Calculated properties

At the r2SCAN level, Zr3Ag2 (I4/mmm) shows a permittivity at 633 nm (ε1) of 1.1 and a permittivity at 633 nm (ε2) of 22.
According to HSE06, Si on the Sb site in Ag3SbSe4 (Pmn2_1) has a transition level above valence band (0/-1) of 0.05 eV and a transition level below conduction band (0/-1) of 0.83 eV.